DFT results

Fe5Cu (Cmmm) by r2SCAN => unscreened Drude plasma frequency ħω_p 6.02 eV, minimum unscreened ħω_p over polarizations 5.88 eV, energy of the lowest plasmon mode 15.41 eV, Q_LSP (−ε′/ε″) at 633 nm 0.21, solar absorptance at zero transmittance 36 %, daylight transmittance of a 10 nm film 27 %
CsTaWN4 (P63, #173) by r2SCAN+rVV10 => formation energy per atom -0.88 eV/atom
Hf2Ru3Sb2 (R3m, #160), at 600 K by r2SCAN => a-axis lattice thermal conductivity 5.2 W/m-K, κL,b 5.2 W/m-K, lattice thermal conductivity along the c axis 4.6 W/m-K
Ra2In2O5 (Ima2, #46), In(Ra), in the growth that favours it most by r2SCAN with HSE06 band edges => defect formation energy at mid-gap 0.58 eV